First-principles data

At the r²SCAN level, a (001) slab of yttrium rhodium boride YRh4B4 (P42/nmc, tetragonal) shows a r2SCAN molecular adsorption energy of CH4 of -0.34 eV.
According to r²SCAN, a (110) slab of niobium indium antimonide NbIn7Sb8 (F-43m, cubic) has a r2SCAN molecular adsorption energy of CH4 of -0.08 eV.